Calculated properties

[r2SCAN] V4Cr2Zn3C3 (space group C2/c): energy above the hull (EAH) = 132 meV per atom, energy of cohesion = 4.70 eV per atom, total density of states (TDOS) at E_F = 0.33 per eV per atom, unenhanced Sommerfeld coefficient γ = 9.5 mJ/(mol K²), ρ = 6.35 g cm⁻³
[PBEsol+DMFT] Hf2Ti2Fe3Ir (space group P4mm), superlattice with 2/2 periodicity: Sommerfeld coefficient γ = 23.016 mJ/(mol K²)
[r2SCAN] Ti2NiAs (space group P21/m): energy above the hull (EAH) = 71 meV per atom, energy of cohesion = 4.97 eV per atom, total density of states (TDOS) at E_F = 0.67 per eV per atom, unenhanced Sommerfeld coefficient γ = 6.36 mJ/(mol K²), ρ = 6.42 g cm⁻³
[r2SCAN] Li4NbO4 (space group I4/m): energy above the hull (EAH) = 106 meV per atom, energy of cohesion = 4.99 eV per atom, total density of states (TDOS) at E_F = 0.03 per eV per atom, unenhanced Sommerfeld coefficient γ = 0.63 mJ/(mol K²), ρ = 3.22 g cm⁻³
[PET-OMAD-S (machine-learned potential)] CdAs2O6 (space group P-31m): wavenumber of the lowest-lying optical phonon at the Brillouin zone centre (negative if imaginary) = 132.0 cm^-1, mean linear thermal expansivity at 300 K = 7.598 ×10⁻⁶ K⁻¹, mean Gruneisen parameter ⟨γ⟩ (300 K) = 1.089, heat capacity at constant pressure (300 K) = 161.91 J/(mol K), S(298.15 K) = 156.60 J/(mol K)
[r²SCAN+rVV10] melt-quenched amorphous Ti0.58Nb0.19Al0.14La0.09O1.98 (remark: a learned potential made the glass): vibrational entropy (300 K) = 2.10 k_B per atom, zero-point energy = 74.8 meV per atom
[r2SCAN] Mg17Al12 (space group I-43m): energy above the hull (EAH) = 1 meV per atom, energy of cohesion = 2.51 eV per atom, total density of states (TDOS) at E_F = 0.34 per eV per atom, unenhanced Sommerfeld coefficient γ = 23.2 mJ/(mol K²), ρ = 2.14 g cm⁻³
[r2SCAN] ScAl2 (space group Cmmm): energy above the hull (EAH) = 69 meV per atom, energy of cohesion = 4.20 eV per atom, total density of states (TDOS) at E_F = 0.46 per eV per atom, unenhanced Sommerfeld coefficient γ = 3.24 mJ/(mol K²), ρ = 3.04 g cm⁻³ [lab value: ScAl2 (Fd-3m): density = 3.017 g/cm³ (X-ray density)]
[r²SCAN+rVV10] BaSrCuGa (space group R3m): energy above the hull (EAH) = 33 meV per atom, energy of cohesion = 3.08 eV per atom, total density of states (TDOS) at E_F = 0.78 per eV per atom, unenhanced Sommerfeld coefficient γ = 7.36 mJ/(mol K²), ρ = 4.27 g cm⁻³
[r2SCAN] Y3Hf3TaN8 (space group R-3m): energy above the hull (EAH) = 48 meV per atom, energy of cohesion = 7.02 eV per atom, total density of states (TDOS) at E_F = 0.15 per eV per atom, unenhanced Sommerfeld coefficient γ = 5.2 mJ/(mol K²), ρ = 9.13 g cm⁻³, formation energy per atom including spin-orbit coupling = -1.831 eV per atom
[r2SCAN] a-Co0.55Fe0.24B0.21 (remark: a learned potential made the glass): vibrational entropy (300 K) = 2.97 k_B per atom, zero-point energy = 49.7 meV per atom
[PBEsol+DMFT] MgTaRh2 (space group Fm-3m): Sommerfeld coefficient γ = 7.620 mJ/(mol K²)